[rVV10] SbP (space group R3m), sheet, 1 layer: cleavage energy = 0.6 J/m2